DFT (PBEsol) gives Sc<sub>4</sub>HfTaCo<sub>6</sub> (I4/mmm) a cell volume per atom of 14.7 A^3/atom.
optPBE-vdW gives Pb<sub>3</sub>SnO (Pm-3m) an enthalpy of formation of -0.38 eV/atom.
SevenNet-0+D3(BJ) (machine-learned potential) predicts that a sheet of Sn2PtS6 (C2/m) (2 layers) has an energy of cleavage of 0.39 J/m².
DFT (r2SCAN) gives La<sub>4</sub>Ni<sub>2</sub>Pd (Cc) an enthalpy of formation of -0.37 eV/atom.
r2SCAN + spin-orbit coupling predicts that Ca<sub>2</sub>Sb<sub>2</sub>S<sub>5</sub> (P2<sub>1</sub>/c) has an electrical conductivity per relaxation time σ/τ of the undoped material in its most conductive direction at 900 K of 0.00071 ×10¹⁸ per Ω m s, an undoped electrical conductivity over relaxation time along the second principal axis at 900 K of 0.00034 ×10¹⁸ per Ω m s and a smallest eigenvalue of the σ/τ tensor at zero doping and 900 K of 3.1e-06 ×10¹⁸ per Ω m s.
r2SCAN and PBEsol+U gives copper(II) oxide (P4<sub>2</sub>/mmc) a centre of the most intense infrared absorption band of 503 cm^-1, a maximum IR mode intensity of 454 km/mol, a total infrared intensity of 778 km/mol and an ω<sub>LO</sub>,max of 597 cm^-1.
DFT (r2SCAN) gives Cr<sub>4</sub>GeC<sub>2</sub>S (P-6m2) a Cr-3d N(E<sub>F</sub>) per eV per Cr atom of 0.47, a Ge-4s N(E<sub>F</sub>) per eV per Ge atom of 0.031, a Ge-4p N(E<sub>F</sub>) per eV per Ge atom of 0.41, a C-2p N(E<sub>F</sub>) per eV per C atom of 0.056 and a S-3p N(E<sub>F</sub>) per eV per S atom of 0.039.
DFT (r2SCAN) predicts that Cr<sub>5</sub>P<sub>3</sub> (I4/mcm) has an enthalpy of formation of -0.34 eV/atom.